{"compound": "Li8Pb3", "space_group": "R-3m, No. 166", "method": "r2SCAN", "plasma energy ħω_p along a [eV]": 4.5, "ħω_p,c [eV]": 2.7}
{"compound": "RhIrAl2", "space_group": "Fm-3m", "method": "PBEsol + spin-orbit coupling", "ħω_p [eV]": 4.4, "v_F,rms [×10⁶ m/s]": 0.51, "electron–phonon coupling-weighted log-average phonon energy ħω_log [meV]": 18, "coupling-weighted RMS phonon energy [meV]": 26, "EPC constant λ × second moment of the phonon energy ⟨ω²⟩ [meV²]": 120, "phonon energy at which the cumulative electron-phonon coupling λ(ω) reaches half its total [meV]": 19}
{"compound": "Sn3Ge", "space_group": "P-4m2", "method": "PBEsol + spin-orbit coupling", "ħω_p [eV]": 1.5, "v_F,rms [×10⁶ m/s]": 0.62, "spin-summed density of states at the Fermi energy [per eV per atom]": 0.07, "electron–phonon coupling constant λ": 0.05, "transport e-ph coupling strength (λ_tr)": 0.05, "phonon energy at 50% of the integrated transport EPC strength λ_tr [meV]": 14}
{"compound": "TiTe2", "space_group": "R-3m, No. 166", "method": "PBEsol + spin-orbit coupling", "ħω_p [eV]": 3.4, "v_F,rms [×10⁶ m/s]": 0.48, "spin-summed density of states at the Fermi energy [per eV per atom]": 0.51, "electron–phonon coupling constant λ": 0.45, "transport e-ph coupling strength (λ_tr)": 0.62, "phonon energy at 50% of the integrated transport EPC strength λ_tr [meV]": 15}
{"compound": "Pt4Si", "space_group": "P4/nmm, No. 129", "method": "PBEsol + spin-orbit coupling", "ħω_p [eV]": 4.7, "v_F,rms [×10⁶ m/s]": 0.56, "electron–phonon coupling-weighted log-average phonon energy ħω_log [meV]": 12, "coupling-weighted RMS phonon energy [meV]": 16, "EPC constant λ × second moment of the phonon energy ⟨ω²⟩ [meV²]": 57, "phonon energy at which the cumulative electron-phonon coupling λ(ω) reaches half its total [meV]": 12}